DFT results

r2SCAN run on LiN₉Na₂ (C2/m, monoclinic) finished: conventional cell volume (24 atoms) = 309.5 Å³, volume per atom = 12.90 Å³
r2SCAN run on MoNb₆ (C2/m, monoclinic) finished: conventional cell volume (14 atoms) = 246.8 Å³
r2SCAN run on Fe₃Pt₂ (P4/mmm, tetragonal) finished: conventional cell volume = 135.3 Å³, number of atoms in the cell = 10
PBE run on CrGe₃Pr (P6₃/mmc, hexagonal) finished: conventional cell volume (Z = 2) = 190.8 Å³
r2SCAN run on AlInPSb (R3m, rhombohedral) finished: conventional cell volume (hexagonal axes, 24 atoms) = 659.7 Å³
HSE06 run on TlGaPBi (Cc) finished: conventional cell volume (16 atoms) = 464.8 Å³, volume per atom = 29.05 Å³
r2SCAN+rVV10 run on P₂SnSr₂ (Pnma, orthorhombic) finished: conventional cell volume (Z = 4) = 598.0 Å³
MACE-MPA-0 (machine-learned potential) run on BaBiNaO₆Zr (I4̄m2, tetragonal) finished: conventional cell volume = 301.3 Å³, number of formula units Z = 2, volume per atom = 15.07 Å³
PBEsol run on Ag₂Ca (Imma, orthorhombic) finished: conventional cell volume (Z = 4) = 267.4 Å³, volume per atom = 22.28 Å³
r2SCAN run on Pt8Pb (P-31m) finished: conventional cell volume (9 atoms) = 144.5 Å³
r2SCAN+D3(BJ) run on PdZnZr₄ (P4/mmm, tetragonal) finished: conventional cell volume (Z = 1) = 118.6 Å³
PBE run on NbRu₂Ti (P4/mmm, tetragonal) finished: conventional cell volume = 61.49 Å³, number of atoms in the cell = 4
PET-OMat-S (machine-learned potential) run on AsNiPd (P6̄2m, hexagonal) finished: conventional cell volume = 127.1 Å³, number of formula units Z = 3
r2SCAN+rVV10 run on magnesium dihydroxide (Cm, monoclinic) finished: conventional cell volume (30 atoms) = 232.5 Å³, volume per atom = 7.750 Å³
r2SCAN run on Cs₂F₆Tc (P3̄m1, trigonal) finished: conventional cell volume (Z = 1) = 169.4 Å³
r2SCAN+U run on CaFe₂O₆Sn (R3, rhombohedral) finished: conventional cell volume (hexagonal axes, 30 atoms) = 345.3 Å³